SevenNet-0 (machine-learned potential) run on Li2HgSiS3Se (Cm) finished: wavenumber of the lowest-lying optical phonon at the Brillouin zone centre (negative if imaginary) = 44.21 1/cm
PBEsol run on Al2NiAg3La2 (P3m1) finished: heat of formation = -0.3 eV atom⁻¹
r²SCAN+rVV10 run on Ga2ZnTe2S2 (C2) finished: elastic stiffness constant C44 = 35.9 GPa, elastic stiffness constant C55 = 17.1 GPa, elastic stiffness constant C66 = 32.6 GPa, elastic stiffness constant C15 = -2.5 GPa, elastic stiffness constant C25 = -0.3 GPa, elastic stiffness constant C35 = 0.2 GPa
r2SCAN run on CrAuS4 (P2/m) finished: energy offset ΔE to the next same-spin valence band = 0.72 eV